| compound | space group | case | method | binding energy shift [eV] | initial state part of the shift [eV] | screening part of the shift [eV] |
|---|---|---|---|---|---|---|
| AlBaGeF | P4/nmm | F 1s XPS peak, reference: LiF, in space group 225 | r2SCAN | 3.30 | 5.20 | -1.90 |
| rhombohedral lanthanum oxyfluoride | - | F 1s XPS peak, reference: LiF, in space group 225 | r2SCAN | 1.40 | 2.82 | -1.43 |
| beta-lutetium pyrosilicate | - | Lu 4d XPS peak, reference: lutetium, in space group 194 | r2SCAN | -1.19 | -3.68 | 2.49 |